Pt dopant on the interfacial Ti site of the Ti5Si3(10-11)/Si(001) contact, 1.69·10¹⁴ at./cm² | HSE06 (remark: another sort of site lies lower; a nearly equal site gives another shift; an idealized interface; the same calculation in r2SCAN failed its lab check) | shift of the electron barrier (doped less clean): 0.37 eV
H as an interstitial at the interface of MoSi2(001) on Si(110), 0.8×10¹⁴ per cm² | r²SCAN (remark: an idealized interface; this method failed its lab check) | shift of the electron barrier (doped less clean): -0.02 eV